Computed values

When intermetallic Mg2CdSc6In3 [C2/m, #12] (+1.2% biaxial strain in the (100) plane) is calculated with PET-MAD-S 1.6 (machine-learned potential), the lowest optical-branch frequency at the BZ center (negative for an imaginary mode) is 43.17 cm⁻¹.
When the (10-12) surface of intermetallic NbV3Cr4Al4 [P-3m1, #164] is calculated with DFT (PBEsol), the surface energy σ is 2.40 J/m^2.